DFT results

| crystal | symmetry | method | result |
|---|---|---|---|
| K2Tl3OsO6 | C2/m, no. 12 | r²SCAN | mean spins with what they induce (Os) 0.99 μB |
| Li2AgZnF6 | P1, no. 1 | r²SCAN | mean spins with what they induce (Ag) 1 μB |